crystal & space group & theory & net magnetic moment μ [μ_B/atom] \\
\hline
K3Ca2F7 & I4/mmm & r²SCAN+rVV10 & 0.00 \\